First-principles data

| Crystal | Space group | Method | Reflectance at 450 nm [%] | Reflectance at 550 nm [%] | Reflectance at 633 nm [%] | Reflectance at 650 nm [%] |
|---|---|---|---|---|---|---|
| cubic Zr₆Zn₂₃Si | #225 | r²SCAN | 52 | 52 | 54 | 54 |